Formula & Symmetry & Functional & Result \\
\hline
trigonal NbWHfC3 & P3m1 & PET-MAD-S 1.6 (machine-learned potential) & shear modulus (Hill average) 70.37 GPa; Young's modulus (Hill average) 188.9 GPa; elastic constant C11 303.0 GPa; elastic constant C12 166.2 GPa; elastic constant C13 138.5 GPa; elastic constant C33 302.9 GPa \\
triclinic Cd4ZnHgS6 & P1 & SevenNet-0+D3(BJ) (machine-learned potential) & shear modulus (Hill average) 14.35 GPa; Young's modulus (Hill average) 39.89 GPa; Poisson's ratio (Hill average) 0.390; longitudinal speed of sound in a polycrystal 3.924 km/s; transverse speed of sound in a polycrystal 1.669 km/s; elastic Debye temperature 193.7 K \\